Calculations on CrGeNbO6 (P42nm) with r2SCAN+U yield a vibrational entropy (50 K) of 4.5 J/(mol K), a vibrational entropy (100 K) of 23.4 J/(mol K), a vibrational entropy (200 K) of 80.1 J/(mol K), a vibrational entropy (298 K) of 136.8 J/(mol K), a vibrational entropy (600 K) of 266.4 J/(mol K) and a vibrational entropy (1000 K) of 374.4 J/(mol K).

With r2SCAN+U+rVV10, we obtain for trigonal Tl3InCr2Cl9 (P-3m1, no. 164) an energy above hull of 54 meV/atom, a states at Fermi level of 0.09 per eV per atom, an unenhanced Sommerfeld coefficient of 3.1 mJ/(mol K²), a density of 5.00 g/cm³ and a formation energy with spin-orbit coupling of -1.188 eV/atom.

Calculations on orthorhombic Sc2Ni2Zn (Immm, no. 71) (-2.25% biaxial strain in the (010) plane, other dimensions held) with PBEsol+DMFT yield an electronic heat capacity coefficient γ of 7.975 mJ/(mol K²).

Calculations on orthorhombic Pt5Cu7 (C222, no. 21) with DFT-r2SCAN yield an energy above hull of 24 meV/atom, a cohesive energy of 4.79 eV/atom, a states at Fermi level of 0.33 per eV per atom, an unenhanced Sommerfeld coefficient of 9.5 mJ/(mol K²), a density of 14.77 g/cm³ and a formation energy with spin-orbit coupling of -0.143 eV/atom.

Calculations on tetragonal LiBiPd2O4 (P4/nmm, no. 129) with DFT-r2SCAN yield a vibrational entropy (50 K) of 16.0 J/(mol K), a vibrational entropy (100 K) of 47.2 J/(mol K), a vibrational entropy (200 K) of 110.4 J/(mol K), a vibrational entropy (298 K) of 164.8 J/(mol K), a vibrational entropy (600 K) of 285.6 J/(mol K) and a vibrational entropy (1000 K) of 383.2 J/(mol K).

Calculations on Ag2CdSnTe4 (I-42m) with a learned potential, harmonic, on a structure that the potential relaxed and DFT didn't yield a ratio of the lowest phonon gap's upper edge to its lower (1 if there is no gap) by a learned potential of 1.17, a zero-point energy by a learned potential of 19.4 meV per atom and a vibrational entropy at 298 K by a learned potential of 380.8 J/(mol K).

With r2SCAN+rVV10, we obtain for tetragonal LaAsTe (P4/nmm, no. 129) an energy above hull of 89 meV/atom, a cohesive energy of 4.70 eV/atom, a states at Fermi level of 0.28 per eV per atom, an unenhanced Sommerfeld coefficient of 1.98 mJ/(mol K²), a density of 6.70 g/cm³ and a formation energy with spin-orbit coupling of -1.436 eV/atom.

Calculations on hexagonal Lu6MnAs2 (P-62m, no. 189) with PBEsol+DMFT yield an electronic heat capacity coefficient γ of 20.520 mJ/(mol K²).

With r2SCAN+rVV10, we obtain for monoclinic Bi(HSeO3)(SeO3) (Cc, no. 9) an isochoric heat capacity (50 K) of 50 J/(mol K), an isochoric heat capacity (100 K) of 94 J/(mol K), an isochoric heat capacity (200 K) of 147 J/(mol K), an isochoric heat capacity (298 K) of 178 J/(mol K), an isochoric heat capacity (600 K) of 218 J/(mol K) and an isochoric heat capacity (1000 K) of 234 J/(mol K).

Calculations on MgSc3Mn2 (P4/mmm) with PBEsol+DMFT yield an electronic heat capacity coefficient γ of 75.60 mJ/(mol K²).

Calculations on tetragonal NiPtCuAl5 (P4mm, no. 99) with PBEsol+DMFT yield an electronic heat capacity coefficient γ of 6.184 mJ/(mol K²).

Calculations on rhombohedral SrTiSb2 (R-3m, no. 166) with r2SCAN+rVV10 yield an energy above hull of 58 meV/atom, a cohesive energy of 3.92 eV/atom, a states at Fermi level of 0.28 per eV per atom, an unenhanced Sommerfeld coefficient of 2.68 mJ/(mol K²), a density of 5.62 g/cm³ and a formation energy with spin-orbit coupling of -0.815 eV/atom.

With DFT-r2SCAN, we obtain for monoclinic Mg2Ag5 (C2/c, no. 15) an energy above hull of 22 meV/atom, a cohesive energy of 2.66 eV/atom, a states at Fermi level of 0.27 per eV per atom, an unenhanced Sommerfeld coefficient of 4.48 mJ/(mol K²) and a density of 7.93 g/cm³.

With PBEsol+DMFT, we obtain for tetragonal Ba2CrO4 (I4/mmm, no. 139) an electronic heat capacity coefficient γ of 84.14 mJ/(mol K²).

With DFT-r2SCAN, we obtain for Cr3Rh4 (C2/m) an energy above hull of 88 meV/atom, a cohesive energy of 4.67 eV/atom, a states at Fermi level of 0.87 per eV per atom, an unenhanced Sommerfeld coefficient of 14.28 mJ/(mol K²) and a density of 9.87 g/cm³.

Calculations on tetragonal CoSn2 (I4/mcm, no. 140) with PBEsol+DMFT yield an electronic heat capacity coefficient γ of 5.013 mJ/(mol K²).